DFT results

With r2SCAN+rVV10, we obtain for AlCsF4 (P4/mbm, tetragonal) a total spin moment per formula unit of 0.00 μB.